Calculated properties

Within linear response in r²SCAN, Lu₂NS (space group P6₃/mmc) is found to have an electron-phonon coupling λ in r2SCAN of 0.55. Within linear response in r²SCAN, V2AlC MAX phase (space group P63/mmc) is found to have an electron-phonon coupling λ in r2SCAN of 0.35.